First-principles data

Ge$_2$N$_2$O [Cmc2$_1$], native O interstitial (O$_{i}$), chemical potentials set by the host's decomposition products by r2SCAN with HSE06 band edges (remark: further charges may be stable) → energy of formation for net charge 0 with the electron chemical potential at the VBM 3.82 eV, energy of formation for net charge -1 with the electron chemical potential at the VBM 6.70 eV, energy of formation for net charge -2 with the electron chemical potential at the VBM 9.20 eV
F$_4$Ti [Pnma], Li at an interstitial site (Li$_{i}$), at the defect's most favorable μ limit by r2SCAN+rVV10 with HSE06 band edges (remark: further charges may be stable) → energy of formation for net charge +1 with the electron chemical potential at the VBM -5.67 eV, energy of formation for net charge -1 with the electron chemical potential at the VBM 6.99 eV
BFN$_2$Sr$_2$ [Pnma], B antisite on the N site (BN), Wyckoff position 4c at (0.32, 0.25, 0.73), growth conditions giving the defect its lowest formation energy by r2SCAN with HSE06 band edges → energy of formation for net charge +2 with the electron chemical potential at the VBM 1.76 eV, energy of formation for net charge +1 with the electron chemical potential at the VBM 2.34 eV, energy of formation for net charge 0 with the electron chemical potential at the VBM 2.98 eV, energy of formation for net charge -1 with the electron chemical potential at the VBM 5.21 eV, energy of formation for net charge -2 with the electron chemical potential at the VBM 8.34 eV
γ-NOTa, O antisite on the N site (ON), 4i site at (0.05, 0, 0.86), under the growth conditions most favorable for the defect by r2SCAN with HSE06 band edges (remark: further charges may be stable) → energy of formation for net charge +1 with the electron chemical potential at the VBM -2.57 eV
Ag$_2$F$_2$O$_6$Se$_2$Zr [Cmce], Cl-for-O substitution (ClO), Wyckoff position 8f (0, 0.24, 0.92), chemical potentials set by the host's decomposition products by r2SCAN with HSE06 band edges → energy of formation for net charge +1 with the electron chemical potential at the VBM -0.14 eV, energy of formation for net charge 0 with the electron chemical potential at the VBM 1.22 eV, energy of formation for net charge -1 with the electron chemical potential at the VBM 3.33 eV, energy of formation for net charge -2 with the electron chemical potential at the VBM 7.46 eV, energy of formation for net charge -3 with the electron chemical potential at the VBM 11.63 eV
CdGaPS [R3m], P antisite on the S site (PS), at the defect's most favorable μ limit by r2SCAN with HSE06 band edges (remark: further charges may be stable) → energy of formation for net charge +1 with the electron chemical potential at the VBM 1.25 eV, energy of formation for net charge 0 with the electron chemical potential at the VBM 1.05 eV, energy of formation for net charge -1 with the electron chemical potential at the VBM 1.67 eV
α-BrNTi, Se-for-Br substitution (SeBr), chemical potentials set by the host's decomposition products by r2SCAN+rVV10 with HSE06 band edges → energy of formation for net charge +2 with the electron chemical potential at the VBM 0.90 eV, energy of formation for net charge +1 with the electron chemical potential at the VBM 1.10 eV, energy of formation for net charge 0 with the electron chemical potential at the VBM 1.64 eV, energy of formation for net charge -1 with the electron chemical potential at the VBM 2.02 eV
As$_2$La [Cc], vacancy on the As sublattice (VAs), 4a site at x = 0.2, y = 0.38, z = 0.1, growth conditions giving the lowest defect formation energy by r2SCAN with HSE06 band edges (remark: further charges may be stable) → energy of formation for net charge +3 with the electron chemical potential at the VBM 0.90 eV, energy of formation for net charge +1 with the electron chemical potential at the VBM 0.97 eV
tetragonal O$_2$Zr, Cu at an interstitial site (Cu$_{i}$), at the defect's most favorable μ limit by r2SCAN with HSE06 band edges (remark: further charges may be stable) → energy of formation for net charge +3 with the electron chemical potential at the VBM -3.66 eV, energy of formation for net charge +2 with the electron chemical potential at the VBM -2.21 eV, energy of formation for net charge +1 with the electron chemical potential at the VBM 0.03 eV, energy of formation for net charge 0 with the electron chemical potential at the VBM 5.43 eV, energy of formation for net charge -1 with the electron chemical potential at the VBM 10.07 eV
MgN$_2$Zn$_2$ [P$\bar{3}$m1], native N interstitial (N$_{i}$), chemical potentials set by the host's decomposition products by r2SCAN with HSE06 band edges → energy of formation for net charge 0 with the electron chemical potential at the VBM 2.84 eV, energy of formation for net charge -1 with the electron chemical potential at the VBM 4.35 eV
AlP$_3$Sr$_3$ [Cmce], vacancy on the Al sublattice (VAl), at the defect's most favorable μ limit by r2SCAN+rVV10 with HSE06 band edges (remark: further charges may be stable) → energy of formation for net charge +3 with the electron chemical potential at the VBM 0.30 eV, energy of formation for net charge +2 with the electron chemical potential at the VBM 1.07 eV, energy of formation for net charge +1 with the electron chemical potential at the VBM 1.53 eV, energy of formation for net charge 0 with the electron chemical potential at the VBM 2.69 eV, energy of formation for net charge -1 with the electron chemical potential at the VBM 3.10 eV, energy of formation for net charge -2 with the electron chemical potential at the VBM 3.73 eV
Mo2Se3S [P3m1], N on S's site, in the growth that favours it most by r2SCAN+rVV10 with HSE06 band edges → energy of formation for net charge 0 with the electron chemical potential at the VBM 1.67 eV, energy of formation for net charge -1 with the electron chemical potential at the VBM 1.99 eV
B$_6$BrK$_3$O$_{10}$ [R3m], Se-for-Br substitution (SeBr), at the defect's most favorable μ limit by r2SCAN with HSE06 band edges → energy of formation for net charge +1 with the electron chemical potential at the VBM 0.04 eV, energy of formation for net charge 0 with the electron chemical potential at the VBM 0.79 eV, energy of formation for net charge -1 with the electron chemical potential at the VBM 4.14 eV
SZn [P3m1], Cl-for-S substitution (ClS), 1a site at x = 0, y = 0, z = 0.34, growth conditions giving the lowest defect formation energy by r2SCAN with HSE06 band edges → energy of formation for net charge +1 with the electron chemical potential at the VBM -1.44 eV, energy of formation for net charge 0 with the electron chemical potential at the VBM 1.91 eV, energy of formation for net charge -1 with the electron chemical potential at the VBM 5.27 eV
Cs2Ba3Cu2Sb2S10 [C2/m], O on S's site, site 8j at 0.17 0.26 0.23, in the growth that favours it most by r2SCAN+rVV10 with HSE06 band edges (remark: further charges may be stable) → energy of formation for net charge 0 with the electron chemical potential at the VBM 0.86 eV
α-La$_2$S$_3$, F-for-S substitution (FS), Wyckoff position 4c at (0.01, 0.25, 0.39), growth conditions giving the defect its lowest formation energy by r2SCAN+rVV10 with HSE06 band edges → energy of formation for net charge +1 with the electron chemical potential at the VBM -1.27 eV, energy of formation for net charge 0 with the electron chemical potential at the VBM 0.44 eV
CaLu$_2$O$_4$ [Pnma], La-for-Ca substitution (LaCa), at the defect's most favorable μ limit by r2SCAN with HSE06 band edges (remark: further charges may be stable) → energy of formation for net charge +1 with the electron chemical potential at the VBM -4.25 eV
AgNO$_3$ [R3c], vacancy on the O sublattice (VO), chemical potentials set by the host's decomposition products by r2SCAN with HSE06 band edges (remark: further charges may be stable) → energy of formation for net charge 0 with the electron chemical potential at the VBM 1.18 eV
Hf$_2$N$_2$O [P1], native O interstitial (O$_{i}$), at the defect's most favorable μ limit by r2SCAN with HSE06 band edges → energy of formation for net charge -2 with the electron chemical potential at the VBM 5.21 eV
beta-O$_3$Te, C-for-O substitution (CO), chemical potentials set by the host's decomposition products by r2SCAN with HSE06 band edges (remark: further charges may be stable) → energy of formation for net charge +3 with the electron chemical potential at the VBM 0.29 eV, energy of formation for net charge +2 with the electron chemical potential at the VBM 2.10 eV, energy of formation for net charge +1 with the electron chemical potential at the VBM 4.65 eV, energy of formation for net charge 0 with the electron chemical potential at the VBM 7.35 eV, energy of formation for net charge -1 with the electron chemical potential at the VBM 10.90 eV
Zn2SnO4 [Cmmm], Eu on Zn's site, in the growth that favours it most by r2SCAN with HSE06 band edges (remark: further charges may be stable) → energy of formation for net charge +1 with the electron chemical potential at the VBM -1.14 eV
orthorhombic-I HfO$_2$, S-for-O substitution (SO), Wyckoff position 8c at (0.13, 0.71, 0.37), growth conditions giving the defect its lowest formation energy by r2SCAN with HSE06 band edges (remark: further charges may be stable) → energy of formation for net charge +4 with the electron chemical potential at the VBM -4.17 eV, energy of formation for net charge +3 with the electron chemical potential at the VBM -2.23 eV, energy of formation for net charge +2 with the electron chemical potential at the VBM -1.64 eV, energy of formation for net charge +1 with the electron chemical potential at the VBM 0.50 eV, energy of formation for net charge 0 with the electron chemical potential at the VBM 2.11 eV
Ga$_2$SbSe$_4$ [P4/nnc], Br-for-Se substitution (BrSe), at the defect's most favorable μ limit by r2SCAN+rVV10 with HSE06 band edges → energy of formation for net charge +1 with the electron chemical potential at the VBM -0.34 eV, energy of formation for net charge -1 with the electron chemical potential at the VBM 3.31 eV, energy of formation for net charge -2 with the electron chemical potential at the VBM 4.88 eV, energy of formation for net charge -3 with the electron chemical potential at the VBM 6.44 eV
Sr2CuO2Br [R-3m], Br on O's site, in the growth that favours it most by r2SCAN with HSE06 band edges → energy of formation for net charge +1 with the electron chemical potential at the VBM 0.43 eV